First-principles data

LaPtGe3 (I4mm) | r²SCAN+SOC | volume of the unit cell 202.7 Å³ | number of atoms in the cell 10 | volume per atom 20.27 Å³